Crystal & Space group & Theory & Result \\
\hline
Au2Pb & Fd-3m & PET-OMAD-S (machine-learned potential) & unit-cell volume 501.9 Å³; number of atoms in the cell 24 \\
orthorhombic NbTi2C3 & Immm, #71 & DFT (PBEsol) & unit cell volume (12 atoms) 123.5 Å³ \\
NaBa4B10O18BrF2 & P21/c & r2SCAN meta-GGA & unit cell volume 892.1 Å³; number of formula units Z 2; volume per atom 12.39 Å³ \\
monoclinic C12H8F2N2 & P21/c, #14 & r2SCAN+rVV10 & unit-cell volume (48 atoms) 468.5 Å³; volume per atom 9.760 Å³ \\
scheelite-type VYO4 & I41/a, #88 & AM05 & cell volume (24 atoms) 280.8 Å³; volume per atom 11.70 Å³ \\
tetragonal Zn2Sr2SiN4 & I-42m, #121 & r2SCAN meta-GGA & unit-cell volume 292.1 Å³; number of atoms in the cell 18 \\
hexagonal Sm2OTeF2 & P63/m, #176 & r2SCAN meta-GGA & unit cell volume (Z = 6) 665.6 Å³; volume per atom 18.49 Å³ \\
monoclinic V4MgO8 & Cm, #8 & r2SCAN+U & cell volume 299.0 Å³; number of atoms in the cell 26 \\